Simulation summary

## ZrTiRu4Sn2 [#123]
HSE06 results
total magnetic moment: 0.00 μB per formula unit

## DyOF [R-3m]
r²SCAN-L results
remark: other calculations of this phase find no net moment
total magnetic moment: 5.00 μB per formula unit

## Mn2CoGe [F-43m]
r²SCAN+rVV10 results
remark: doubtful: the run may have ended in a false, metastable or unconverged electronic or spin state
total spin moment: 8.82 μB/formula unit

## Li3Mn2CoP3 [#129]
r2SCAN results
total spin moment per formula unit: 0.60 μB

## Ba2RuTaO6 [#225]
LDA results
total magnetic moment per formula unit: 0.91 μB

## Cs2Zr6Te9 [#189]
rev-vdW-DF2 results
total magnetic moment per formula unit: 0.00 μB

## TaTiO4 [Cmmm]
r²SCAN+rVV10 results
magnetic moment per formula unit: 0.85 μB

## Mg3Pd4Bi [#166]
r²SCAN+rVV10 results
magnetic moment: 0.00 μB per formula unit

## NiRh5 [#187]
r2SCAN results
remark: doubtful; another spin order may be lower
net magnetic moment: 2.18 μB per formula unit

## Ta3CoAu2Zn6 [#65]
r²SCAN+rVV10 results
remark: not the ground state
total magnetic moment: 1.60 μB per formula unit

## YTa7O19 (yttrium heptatantalate) [#188]
r2SCAN results
net magnetic moment: 0.00 μB/formula unit

## La4MgZn5 [#83]
PBE results
total spin moment: 0.00 μB/formula unit

## MnFeAlAs [#4]
LDA results
remark: another spin order may be lower
net magnetic moment: 2.87 μB per formula unit

## VSi2O6 [#15]
r2SCAN results
net moment: 1.00 μB/formula unit

## AgFeCl5 [#11]
r²SCAN+rVV10 results
remark: the magnetic order is undecided
total magnetic moment per formula unit: 4.00 μB

## trigonal yttrium oxyfluoride
r²SCAN+rVV10 results
magnetic moment: 0.00 μB/formula unit

## ThOSe (thorium oxyselenide) [#129]
r2SCAN results
magnetic moment per formula unit: 0.00 μB

## MnPdCu6 [#225]
r2SCAN results
magnetic moment: 4.38 μB per formula unit

## Tl2CrSnF6 [#59]
r²SCAN+U results
net magnetic moment: 0.00 μB per formula unit

## Ba7SnW16O48 [#8]
r²SCAN+U results
remark: the magnetic order is undecided
magnetic moment per formula unit: 16.00 μB

## ZnInAlS4 [I-4]
r²SCAN+rVV10 results
total spin moment: 0.00 μB/formula unit

## WOI3 [#71]
r²SCAN+rVV10 results
net moment: 0.00 μB/formula unit

## orthorhombic perovskite calcium zirconium sulfide
r²SCANh results
net moment per formula unit: 0.00 μB

## TiTa2Se4 [#12]
r2SCAN results
total magnetic moment: 1.33 μB per formula unit